DFT results

monoclinic K2SiO3 (potassium metasilicate) in P2_1/c
functional: GGA-PBE
remark: it relaxed far from the starting structure
volume of the unit cell: 1279 Å³
number of atoms in the cell: 72
volume per atom: 17.76 Å³

rhombohedral PdNiF6 in R-3
functional: r2SCAN+rVV10
conventional cell volume (hexagonal axes): 271.1 Å³
number of atoms in the cell: 24
volume per atom: 11.30 Å³

tetragonal Rb2CuAuCl6 in I4/mmm
functional: GGA-PBEsol
cell volume V (Z = 2): 515.2 Å³

hexagonal antiperovskite Ba3BiN
functional: r2SCAN+rVV10
volume of the unit cell: 335.0 Å³
number of formula units Z: 2

anduoite (ruthenium diarsenide)
functional: HSE
cell volume (6 atoms): 99.12 Å³

monoclinic Al2Te3 (aluminum telluride) in Cc
functional: r2SCAN+rVV10
volume of the unit cell: 637.2 Å³
number of atoms in the cell: 20

orthorhombic Fe7O8 in Immm
functional: r2SCAN+U
cell volume (Z = 2): 316.2 Å³

Nb4MnMo in P2/m
functional: r²SCAN
unit cell volume: 98.20 Å³
number of atoms in the cell: 6

hexagonal Ta3TiCu3 in P-6m2
functional: r²SCAN
volume of the conventional unit cell: 105.1 Å³
number of formula units Z: 1

orthorhombic MgCoSn2 in Cmcm
functional: r²SCAN
conventional cell volume: 304.8 Å³
number of formula units Z: 4

tetragonal BaCa4Cd in P4/mmm
functional: HSE
unit cell volume: 252.5 Å³
number of atoms in the cell: 6

trigonal HfTi4Se10 in P-3m1
functional: PBE+D3(BJ)
unit-cell volume (15 atoms): 317.8 Å³

tetragonal VZnCd2 in P4/mmm
functional: GGA-PBEsol
unit-cell volume: 66.27 Å³
number of atoms in the cell: 4

zinc-blende SnGe
functional: PET-MAD-S 1.6 (machine-learned potential)
volume of the unit cell: 232.7 Å³
number of formula units Z: 4

rhombohedral CsKS in R-3m
functional: vdW-DF
unit cell volume (hexagonal axes): 743.6 Å³
number of formula units Z: 6

monoclinic Sr2Zn2Si in C2/m
functional: r²SCAN
unit cell volume (Z = 4): 532.8 Å³
volume per atom: 26.64 Å³